formula & symmetry & method & result \\
\hline
Hg$_{2}$Te$_{2}$SeS$_{3}$ & Cm, #8 & r2SCAN+D4 & electron band mass 0.29 m_e \\
α-RuI$_{3}$ & R$\bar{3}$, #148 & r2SCAN+rVV10 & density of states at the Fermi level with spin-orbit coupling 0.79 per eV per atom \\